First-principles data

[r²SCAN+rVV10] amorphous 68.3SiO2–22Al2O3–9.8MgO (mol%) (remark: a learned potential made the glass): harmonic heat capacity at 500 K = 0.993 J/g·K, harmonic heat capacity at 600 K = 1.05 J/g·K
[r2SCAN meta-GGA] a-Mo55B17Ta17Co11 (remark: a learned potential made the glass): harmonic heat capacity at 100 K = 0.145 J/g·K, harmonic heat capacity at 150 K = 0.190 J/g·K, harmonic heat capacity at 200 K = 0.214 J/g·K, harmonic heat capacity at 250 K = 0.230 J/g·K, harmonic heat capacity at 300 K = 0.240 J/g·K, harmonic heat capacity at 400 K = 0.251 J/g·K
[r²SCAN+rVV10] amorphous 56.2Al2O3–34.4SiO2–9.4BaO (mol%) (remark: a learned potential made the glass): harmonic heat capacity at 500 K = 0.895 J/g·K, harmonic heat capacity at 600 K = 0.945 J/g·K
[r2SCAN meta-GGA] a-W49Ni30N21 (remark: a learned potential made the glass): harmonic heat capacity at 100 K = 0.120 J/g·K, harmonic heat capacity at 150 K = 0.154 J/g·K, harmonic heat capacity at 200 K = 0.174 J/g·K, harmonic heat capacity at 250 K = 0.187 J/g·K, harmonic heat capacity at 300 K = 0.196 J/g·K, harmonic heat capacity at 400 K = 0.207 J/g·K
[r²SCAN+rVV10] a-Al0.76Ba0.12Sr0.12O0.824N0.37 (remark: a learned potential made the glass): harmonic heat capacity at 500 K = 0.710 J/g·K, harmonic heat capacity at 600 K = 0.743 J/g·K
[r²SCAN+rVV10] a-SiO1.607N0.262 (remark: a learned potential made the glass; the cells have voids): harmonic heat capacity at 100 K = 0.238 J/g·K, harmonic heat capacity at 150 K = 0.389 J/g·K, harmonic heat capacity at 200 K = 0.519 J/g·K, harmonic heat capacity at 250 K = 0.629 J/g·K, harmonic heat capacity at 300 K = 0.724 J/g·K, harmonic heat capacity at 400 K = 0.868 J/g·K
[r²SCAN+rVV10] amorphous 68.5SiO2–22.8SrO–8.7K2O (mol%) (remark: a learned potential made the glass): harmonic heat capacity at 500 K = 0.782 J/g·K, harmonic heat capacity at 600 K = 0.823 J/g·K
[r²SCAN+rVV10] a-As42Te39Se19 (remark: a learned potential made the glass): harmonic heat capacity at 100 K = 0.196 J/g·K, harmonic heat capacity at 150 K = 0.225 J/g·K, harmonic heat capacity at 200 K = 0.239 J/g·K, harmonic heat capacity at 250 K = 0.246 J/g·K, harmonic heat capacity at 300 K = 0.249 J/g·K, harmonic heat capacity at 400 K = 0.254 J/g·K
[r2SCAN meta-GGA] a-W77Cu23 (remark: a learned potential made the glass; some cells are partly ordered): harmonic heat capacity at 500 K = 0.157 J/g·K, harmonic heat capacity at 600 K = 0.158 J/g·K
[r2SCAN meta-GGA] a-Fe76B14Zr10 (remark: a learned potential made the glass): harmonic heat capacity at 100 K = 0.230 J/g·K, harmonic heat capacity at 150 K = 0.318 J/g·K, harmonic heat capacity at 200 K = 0.367 J/g·K, harmonic heat capacity at 250 K = 0.397 J/g·K, harmonic heat capacity at 300 K = 0.416 J/g·K, harmonic heat capacity at 400 K = 0.437 J/g·K
[r²SCAN+rVV10] amorphous Al57Si36P7 oxide (remark: a learned potential made the glass): harmonic heat capacity at 500 K = 0.990 J/g·K, harmonic heat capacity at 600 K = 1.05 J/g·K
[r²SCAN+rVV10] a-Al0.83Hf0.17O0.744N0.561 (remark: a learned potential made the glass): harmonic heat capacity at 100 K = 0.157 J/g·K, harmonic heat capacity at 150 K = 0.269 J/g·K, harmonic heat capacity at 200 K = 0.370 J/g·K, harmonic heat capacity at 250 K = 0.454 J/g·K, harmonic heat capacity at 300 K = 0.520 J/g·K, harmonic heat capacity at 400 K = 0.611 J/g·K